Simulation summary

r2SCAN+rVV10 gives triclinic C11H18EuI2N4O3 (space group P-1) a nitrogen 2p occupation number per atom of 3.2, a centre of gravity of the occupied N 2p states with respect to the top of the valence band of -6.05 eV, a hydrogen 1s occupation number per atom of 0.6, a centre of gravity of the occupied H 1s states with respect to the top of the valence band of -7.33 eV, a europium 5d occupation number per atom of 1.0 and a centre of gravity of the occupied Eu 5d states with respect to the top of the valence band of -5.09 eV.